With DFT (PBEsol), we obtain for monoclinic ordered Ge₀.₂₅Si₀.₇₅O₂ (C2/m, #12) a volume of the conventional unit cell (24 atoms) of 197.5 Å³.
With PET-OMat-S (machine-learned potential), we obtain for cubic InIrZrMg (F4̄3m, #216) a unit cell volume (Z = 4) of 291.1 Å³.
Calculations on tetragonal tetrapalladium sulfide (P4̄2₁c, #114) with r²SCAN+D3(BJ) yield a unit cell volume of 146.0 Å³, a number of formula units Z of 2 and a volume per atom of 14.60 Å³.
With DFT (r2SCAN), we obtain for cubic Lu₃NaCO₃ (Pm3̄m, #221) a volume of the conventional unit cell (Z = 1) of 104.2 Å³.